Simulation summary

Within DFT (r2SCAN), tetragonal AgCuCdSiTe$_4$ (space group I$\bar{4}$, No. 82) is found to have a cell volume (Z = 2) of 474.2 Å³. Within PET-OMAD-S (machine-learned potential), orthorhombic elemental antimony (space group Cmmm, No. 65) is found to have a cell volume (2 atoms) of 57.37 Å³ and a volume per atom of 28.69 Å³.